- NbCuNi₆ (space group Cmmm, no. 65), -3% (001) biaxial strain: r2SCAN meta-GGA longest Nb bond length in the first coordination shell 2.634 Å, strain perpendicular to the (001) plane 3.230 %
- Nb (niobium) (space group Fddd, no. 70), at 3 gigapascals: DFT (PBEsol) longest Nb bond length in the first coordination shell 2.984 Å, volumetric strain -1.619 %
- Nb₃W₃Mo₂ (space group Cmm2, no. 35), +1% axial strain in the [100] direction: r2SCAN meta-GGA longest Nb bond length in the first coordination shell 3.325 Å, mean transverse strain ε_trans -0.283 %